First-principles data

| formula | space group | system | functional | remark | surface energy [J/m^2] |
|---|---|---|---|---|---|
| Ti<sub>3</sub>Ta<sub>2</sub>C<sub>4</sub> | C2/m, #12 | (001) facet, film thickness 13.0 Å | HSE06 | doubtful: it includes the strain energy of another functional's geometry | 2.79 |
| Hf<sub>3</sub>Rh<sub>2</sub>C<sub>2</sub> | P-3m1, #164 | (01-13) facet | r2SCAN | - | 1.60 |
| Pd<sub>3</sub>Ge | Cmcm, #63 | (001) facet, Pd termination above PdGe | r2SCAN | - | 1.41 |
| ZrAl<sub>2</sub>Ge | I4/mmm, #139 | (101) facet | r2SCAN | - | 1.28 |